[r²SCAN+rVV10] Ag2ZnP2S6 in C2/c: avg. Bader vol. (Ag) = 20.6 Å^3, avg. Bader vol. (Zn) = 11.9 Å^3, avg. Bader vol. (P) = 11.3 Å^3, avg. Bader vol. (S) = 24.7 Å^3
[r2SCAN] Sr5Zn5Ga2 in C2/m, #12: bare conduction-electron plasma energy Ep = 3.19 eV, minimum unscreened plasma energy over polarizations = 3.09 eV, lowest plasmon energy ħω_pl = 10.60 eV, Q_LSP (−ε′/ε″) at 633 nm = 0.80, solar absorptance at zero transmittance = 38 %, luminous transmittance of a 10 nm thick film = 44 %